First-principles data

We ran r²SCAN+rVV10 with HSE06 band edges on F_{O} in rhombohedral lead sesquioxide in R-3, no. 148 (μi fixed by the host's decomposition phases) (remark: further charges may be stable) and found that its energy of defect formation with the Fermi level at the gap centre is 0.67 eV.